Calculated properties

LaZn2In (Pmma)
functional: r²SCAN
cell volume (Z = 2): 178.4 Å³

HfNbC2 (R3m)
functional: HSE12s+SOC
unit cell volume (hexagonal axes): 143.7 Å³
number of formula units Z: 3

NbSiBi (P4/nmm)
functional: optB88-vdW
cell volume V (Z = 2): 123.1 Å³

Bi4(Te2O10)(IO3)2Cl2 (Cc)
functional: r²SCAN
cell volume: 1721 Å³
number of formula units Z: 4
volume per atom: 16.55 Å³

ordered CdS0.2Te0.6Se0.2 (Cm)
functional: r²SCAN
volume of the conventional unit cell: 514.1 Å³
number of atoms in the cell: 20

ordered Ge0.9Si0.1 (I-4m2)
functional: GFN1-xTB (tight binding)
unit cell volume (20 atoms): 482.8 Å³

ordered SnSe0.5Te0.5 (R-3m)
functional: SCAN
unit cell volume (hexagonal axes): 352.8 Å³
number of atoms in the cell: 12
volume per atom: 29.40 Å³

Ag2SbTe (P-6m2)
functional: mBEEF
unit cell volume (4 atoms): 95.07 Å³

Ga3PAsSb (P3m1)
functional: GGA-PBEsol
unit-cell volume: 142.1 Å³
number of formula units Z: 1
volume per atom: 23.68 Å³

Sc2NbAlB8 (P6/mmm)
functional: r²SCAN
conventional cell volume: 112.1 Å³
number of atoms in the cell: 12

FeBe3 (P4/mmm)
functional: GGA-PBEsol
remark: not the ground state
unit-cell volume (Z = 1): 33.00 Å³

Sr2SeI2 (Pnma)
functional: r2SCAN+rVV10
cell volume: 701.6 Å³
number of formula units Z: 4

rock salt ZrC
functional: r²SCAN
cell volume (Z = 4): 104.6 Å³

Hf2NH (P3m1)
functional: r²SCAN
cell volume V: 47.48 Å³
number of atoms in the cell: 4

RuFeCTe (Pmn21)
functional: GGA-PBEsol
remark: not the ground state
unit cell volume (8 atoms): 117.3 Å³
volume per atom: 14.66 Å³

TiBr2Cl4 (P1)
functional: r2SCAN+rVV10
cell volume (Z = 1): 217.3 Å³

NaBiHf2O6 (Fm-3m)
functional: LDA
unit cell volume: 526.4 Å³
number of formula units Z: 4
volume per atom: 13.16 Å³

HfTi3N4 (Pm-3m)
functional: GGA-PBE
unit cell volume: 81.75 Å³
number of atoms in the cell: 8

HfPd (P4/nmm)
functional: HSE
conventional cell volume: 73.33 Å³
number of formula units Z: 2

AgGeBSe4 (I-4)
functional: r2SCAN+rVV10
unit cell volume: 320.9 Å³
number of formula units Z: 2
volume per atom: 22.92 Å³

CrHf2N4 (Pnma)
functional: r²SCAN
unit cell volume: 290.6 Å³
number of atoms in the cell: 28
volume per atom: 10.38 Å³

InGaAsBi (Pmm2)
functional: GGA-PBE
cell volume: 125.7 Å³
number of formula units Z: 1

ordered Cd0.5Zn0.5Se0.25Te0.75 (Fmm2)
functional: GGA-PBEsol
volume of the unit cell (32 atoms): 941.8 Å³
volume per atom: 29.43 Å³

LiZnGa2 (P2/m)
functional: MACE-MPA-0 (machine-learned potential)
volume of the conventional unit cell: 192.0 Å³
number of atoms in the cell: 12

Rb2IrClBr5 (I4mm)
functional: r²SCAN
volume of the conventional unit cell: 559.1 Å³
number of formula units Z: 2

In3GaAl4As8 (Pm)
functional: vdW-DF2
unit cell volume: 443.2 Å³
number of formula units Z: 1
volume per atom: 27.70 Å³

KSn3As3 (Pnma)
functional: HSE
unit cell volume: 872.5 Å³
number of atoms in the cell: 28

ordered InP0.25Sb0.75 (P-4m2)
functional: LDA
volume of the conventional unit cell: 250.9 Å³
number of atoms in the cell: 8
volume per atom: 31.36 Å³

Mg2Pt9Ir (P4/mmm)
functional: GGA-PBEsol
conventional cell volume (Z = 1): 178.9 Å³
volume per atom: 14.91 Å³

B2 CoAl (Pm-3m)
functional: GGA-PBE
volume of the conventional unit cell (2 atoms): 23.20 Å³

Nb2Cr2CN2 (Imm2)
functional: GGA-PBEsol
remark: doubtful
cell volume V (14 atoms): 147.8 Å³

KNaZnS2 (C2/c)
functional: r2SCAN+rVV10
unit cell volume: 480.6 Å³
number of atoms in the cell: 20